crystal  symmetry  system  functional  remark  result  observed
Pb3SnS4  Cmmm  In substituting for Pb (site 2 of 2), 1 in 12  PBEsol  -  a 8.261 angstrom; b-axis lattice constant 11.70 angstrom; c lattice constant 4.140 angstrom; average bond length at the dopant site (6 nearest neighbors) 2.921 angstrom; atomic volume change ΔΩ/Ω_0 -0.760 %  -
tetragonal Nb-Pd compound NbPd  P4/mmm  -  AM05  -  ΔH_f -0.34 eV atom⁻¹  -
cubic Na3SbO3  I-43m  Na_i center, at the defect's most favorable μ limit  r2SCAN with HSE06 band edges  -  formation energy at the VBM for charge state +1 -0.72 eV  -
monoclinic Zn6HgCdTeSe7  Cm  -  HSE06  doubtful: it includes the strain energy of another functional's geometry  ΔE_mix vs. Cm CdHgZn6Te8 and Cm CdHgZn6Se8 10.28 meV/atom  -
monoclinic Zr-Cu-In compound Zr4Cu2In5  P2/m  -  r2SCAN  -  Im ε_inter at ħω = 0.5 eV 55; Im ε_inter at ħω = 0.75 eV 32; Im ε_inter at ħω = 1 eV 25; Im ε_inter at ħω = 1.25 eV 24; Im ε_inter at ħω = 1.5 eV 25; Im ε_inter at ħω = 2 eV 23  -
Fe2SeS  P4mm  at 600 K  r2SCAN+rVV10  -  cutoff frequency for 50% of the phonon heat transport 45 cm⁻¹; cutoff frequency for 90% of the phonon heat transport 127 cm⁻¹  -
orthorhombic Ca-La-Mg-Pt compound CaLaMg4Pt2  Amm2  -  r2SCAN  -  reflectivity for light of wavelength 450 nm 51 %; reflectivity for light of wavelength 550 nm 58 %; reflectivity for light of wavelength 633 nm 60 %; reflectivity for light of wavelength 650 nm 60 %  -
monoclinic ordered W0.4Mo0.6Se2  Cm  2D slab, 2L  PET-OMAD-S+D3(BJ) (machine-learned potential)  -  cleavage energy E_cl 0.90 J m-2  -
W5Si3(100) (I4/mcm)/MgCN2(01-12) (R-3m)  -  -  r2SCAN+rVV10  -  minimum distance across the interface d_min 2.25 angstrom; potential step due to the interface dipole 1.47 eV  -
monoclinic Rb6SeI2Br2  C2/m  -  r2SCAN+rVV10  -  V_zz(Br) 1.05 ×10²¹ V/m²; EFG asymmetry parameter η at the Br site 0.05; abs(C_Q) for Br 7.87 MHz; highest Br NQR frequency 3.94 MHz  -
rhombohedral C33H33Fe3MoO3P3  R3  -  r2SCAN+rVV10  -  Mo 4d orbital occupancy per atom 5.6; occupied Mo 4d band center relative to the valence band maximum -1.89 eV; Fe 3d orbital occupancy per atom 6.7; occupied Fe 3d band center relative to the valence band maximum -0.57 eV; H 1s orbital occupancy per atom 0.7; occupied H 1s band center relative to the valence band maximum -6.71 eV  -
Ca2NbIr4Ge3  P-4m2  -  r2SCAN  -  modulus of elasticity in shear 51.7 GPa; elastic modulus 139 GPa; transverse contraction ratio 0.34; density 10.5 g/cm³; hydrostatic bulk modulus 146 GPa; universal anisotropy index A^U 0.60  -
triclinic C11H24Cl6Ga2Te2  P-1  under 1 GPa pressure  r2SCAN0  -  computed smallest valence-to-conduction band gap at the same k-point 6.010 eV  -
tetragonal SnPb2SiSb4  I-4  under 3 GPa pressure  TM  -  cell volume per atom 25.8 Å^3/atom  -
orthorhombic WSnO4 (tungsten tin oxide)  Pnna  (100) biaxial strain, ε = +2.25%  HSE06  -  lowest optical phonon frequency at Γ (imaginary shown as negative) -57.26 cm⁻¹  -
rhombohedral LaBa2SbO6  R-3  -  r2SCAN  -  wavenumber of the most intense infrared band 577 cm⁻¹; I_IR of the strongest band 2145 km/mol; total integrated IR intensity 8544 km/mol; maximum polar LO phonon wavenumber 680 cm⁻¹  -
ScSnO2F  P4mm  -  r2SCAN  -  modulus of elasticity in shear 29.6 GPa; elastic modulus 75.2 GPa; transverse contraction ratio 0.27; density 4.85 g/cm³; hydrostatic bulk modulus 36.7 GPa; universal anisotropy index A^U 5.6  -
orthorhombic Sc-Zn-In compound Sc3Zn3In2  Cmcm  -  r2SCAN  -  cell volume per atom 20.0 Å^3/atom  -
rocksalt GeS  -  -  r2SCAN  -  K_0 68 GPa  GeS (alpha-SnS type, Pnma): bulk modulus = 40.7 GPa
rhombohedral KCu4As2 (potassium copper arsenide)  R-3m  -  r2SCAN  -  modulus of elasticity in shear 22.2 GPa; elastic modulus 59.4 GPa; transverse contraction ratio 0.34; density 5.90 g/cm³; hydrostatic bulk modulus 56.0 GPa; universal anisotropy index A^U 4.8  -
MoCr3  Fm-3m  -  r2SCAN  -  magnetization 0.017 T; spin polarisation P(E_F) 4 %  -
FeAuF6  R-3  +0.8% biaxial strain in the (10-10) plane  N12-SX  -  highest spin moment of any atom 4.146 Bohr magnetons  -
rhombohedral TlIrS2 (thallium iridium sulfide)  R-3m  -  HSE06 with spin-orbit coupling where it matters, averaged at 300 K, over all directions  -  average hole effective mass (HSE06) 0.56 m₀  -
cubic Y2O3  Ia-3  N_O-F_O  PBE0  -  E_bind for F_O⁺ + N_O²⁺ → (F_O–N_O)³⁺ (energy released on pairing) -0.48 eV; E_bind for F_O⁺ + N_O⁰ → (F_O–N_O)⁺ (energy released on pairing) 0.08 eV; E_bind for F_O⁺ + N_O⁻ → (F_O–N_O)⁰ (energy released on pairing) 0.40 eV; E_bind for F_O⁻ + N_O⁻ → (F_O–N_O)²⁻ (energy released on pairing) -0.15 eV  -